Calculated properties

Compound & Symmetry & Theory & Unit cell volume (Z = 2) [Å³] \\
\hline
In2GaN2As & P3m1 & PET-OMat-S (machine-learned potential) & 219.9 \\